First-principles data

CdYSn2 [P4/mmm, tetragonal] was studied in DFT (PBEsol), where its elastic stiffness coefficient c13 equals 48.48 GPa, its elastic stiffness coefficient c33 equals 105.7 GPa, its elastic stiffness coefficient c44 equals 27.75 GPa, its Poisson's ratio (Voigt–Reuss–Hill average) equals 0.332, its longitudinal acoustic velocity (polycrystalline average) equals 3.627 km/s and its polycrystalline transverse sound velocity equals 1.819 km/s.

Within HISS, NaIn2BiI6 [R3, rhombohedral] is found to have an elastic stiffness coefficient c13 of 9.67 GPa, an elastic stiffness coefficient c33 of 12.76 GPa, an elastic stiffness coefficient c44 of 4.45 GPa, a Poisson's ratio (Voigt–Reuss–Hill average) of 0.384, a longitudinal acoustic velocity (polycrystalline average) of 1.889 km/s and a polycrystalline transverse sound velocity of 0.819 km/s.